compound  space group  functional  result
MnFe2  I41/amd  DFT-r2SCAN  interband ε2 (3 eV) 16; interband ε2 (5 eV) 6.0
Ag7ZnAl4  C2/m  DFT-r2SCAN  interband ε2 (0.5 eV) 39; interband ε2 (0.75 eV) 18; interband ε2 (1 eV) 21; interband ε2 (1.25 eV) 23; interband ε2 (1.5 eV) 22; interband ε2 (2 eV) 18
La2Au4Zn5  Fmmm  DFT-r2SCAN  interband ε2 (3 eV) 10; interband ε2 (5 eV) 6.4
Pr2Mo2C3  P21/c  DFT-r2SCAN  interband ε2 (0.5 eV) 48; interband ε2 (0.75 eV) 34; interband ε2 (1 eV) 29; interband ε2 (1.25 eV) 22; interband ε2 (1.5 eV) 20; interband ε2 (2 eV) 16
ScZrRuAl  P4mm  DFT-r2SCAN  interband ε2 (0.5 eV) 16; interband ε2 (0.75 eV) 32; interband ε2 (1 eV) 36; interband ε2 (1.25 eV) 36; interband ε2 (1.5 eV) 33; interband ε2 (2 eV) 30
La2Pd2Si  C2/c  DFT-r2SCAN  interband ε2 (3 eV) 11; interband ε2 (5 eV) 9.9
Pd5AuIn4  P4/mmm  DFT-r2SCAN  interband ε2 (0.5 eV) 41; interband ε2 (0.75 eV) 30; interband ε2 (1 eV) 8.8; interband ε2 (1.25 eV) 12; interband ε2 (1.5 eV) 12; interband ε2 (2 eV) 7.6
Ca2EuAsCl3  P4/mmm  r2SCAN+rVV10  interband ε2 (0.5 eV) 4.0; interband ε2 (0.75 eV) 2.0; interband ε2 (1 eV) 1.3; interband ε2 (1.25 eV) 0.91; interband ε2 (1.5 eV) 0.72; interband ε2 (2 eV) 1.2
Nb12PdGa3  Pmmm  DFT-r2SCAN  interband ε2 (0.5 eV) 153; interband ε2 (0.75 eV) 74; interband ε2 (1 eV) 47; interband ε2 (1.25 eV) 41; interband ε2 (1.5 eV) 36; interband ε2 (2 eV) 30
Mg3Ir3CuGa2  P-62m  DFT-r2SCAN  interband ε2 (0.5 eV) 49; interband ε2 (0.75 eV) 31; interband ε2 (1 eV) 26; interband ε2 (1.25 eV) 22; interband ε2 (1.5 eV) 22; interband ε2 (2 eV) 14
Y2HfAg  P4/mmm  DFT-r2SCAN  interband ε2 (3 eV) 9.8; interband ε2 (5 eV) 4.2
NdAuIn  P-62m  DFT-r2SCAN  interband ε2 (0.5 eV) 12; interband ε2 (0.75 eV) 34; interband ε2 (1 eV) 36; interband ε2 (1.25 eV) 39; interband ε2 (1.5 eV) 31; interband ε2 (2 eV) 24
Ca3Ni4Ga7  C2/m  DFT-r2SCAN  interband ε2 (3 eV) 10; interband ε2 (5 eV) 6.4
Sc2Cu2Ga3  Cmcm  DFT-r2SCAN  interband ε2 (3 eV) 9.6; interband ε2 (5 eV) 11
La4Pd5Pt2  P2/m  DFT-r2SCAN  interband ε2 (3 eV) 15; interband ε2 (5 eV) 9.4
Y2RuRh3Si4  P-4m2  DFT-r2SCAN  interband ε2 (0.5 eV) 36; interband ε2 (0.75 eV) 33; interband ε2 (1 eV) 31; interband ε2 (1.25 eV) 20; interband ε2 (1.5 eV) 17; interband ε2 (2 eV) 17
SrPdBN  P4/nmm  DFT-r2SCAN  interband ε2 (3 eV) 9.8; interband ε2 (5 eV) 3.6
YMoGe3  P63/mmc  DFT-r2SCAN  interband ε2 (0.5 eV) 34; interband ε2 (0.75 eV) 37; interband ε2 (1 eV) 26; interband ε2 (1.25 eV) 24; interband ε2 (1.5 eV) 21; interband ε2 (2 eV) 18
BaSr2Ir  Cmcm  r2SCAN+rVV10  interband ε2 (3 eV) 8.5; interband ε2 (5 eV) 3.1
Cr4InGeC2  P-6m2  DFT-r2SCAN  interband ε2 (3 eV) 15; interband ε2 (5 eV) 11
LiY4Ru3  P4/mmm  DFT-r2SCAN  interband ε2 (3 eV) 9.7; interband ε2 (5 eV) 9.3
LaMg8Ag4  I4/mmm  DFT-r2SCAN  interband ε2 (3 eV) 8.5; interband ε2 (5 eV) 2.8
Cu6AuGe  P-6m2  DFT-r2SCAN  interband ε2 (0.5 eV) 124; interband ε2 (0.75 eV) 95; interband ε2 (1 eV) 57; interband ε2 (1.25 eV) 42; interband ε2 (1.5 eV) 23; interband ε2 (2 eV) 13
La2AuAl2  C2/m  DFT-r2SCAN  interband ε2 (3 eV) 9.2; interband ε2 (5 eV) 7.7
YSc2S4  Cmcm  DFT-r2SCAN  interband ε2 (3 eV) 0.40; interband ε2 (5 eV) 7.7
BaYPd10  Pmmm  DFT-r2SCAN  interband ε2 (0.5 eV) 61; interband ε2 (0.75 eV) 40; interband ε2 (1 eV) 37; interband ε2 (1.25 eV) 36; interband ε2 (1.5 eV) 26; interband ε2 (2 eV) 19
Ag4Al5  C2/m  DFT-r2SCAN  interband ε2 (3 eV) 11; interband ε2 (5 eV) 3.1
ScHf2Ni4Ge2Si2  Immm  DFT-r2SCAN  interband ε2 (3 eV) 15; interband ε2 (5 eV) 10
DyCuSn  P63mc  DFT-r2SCAN  interband ε2 (0.5 eV) 1.3; interband ε2 (0.75 eV) 2.0; interband ε2 (1 eV) 20; interband ε2 (1.25 eV) 17; interband ε2 (1.5 eV) 16; interband ε2 (2 eV) 35
ScPdGa4  Cmcm  DFT-r2SCAN  interband ε2 (0.5 eV) 65; interband ε2 (0.75 eV) 51; interband ε2 (1 eV) 41; interband ε2 (1.25 eV) 36; interband ε2 (1.5 eV) 36; interband ε2 (2 eV) 32
Sr2NiAuIn4  Amm2  DFT-r2SCAN  interband ε2 (0.5 eV) 47; interband ε2 (0.75 eV) 37; interband ε2 (1 eV) 29; interband ε2 (1.25 eV) 25; interband ε2 (1.5 eV) 20; interband ε2 (2 eV) 19
BaSrSb2As2  Pm  r2SCAN+rVV10  interband ε2 (0.5 eV) 33; interband ε2 (0.75 eV) 18; interband ε2 (1 eV) 14; interband ε2 (1.25 eV) 16; interband ε2 (1.5 eV) 16; interband ε2 (2 eV) 15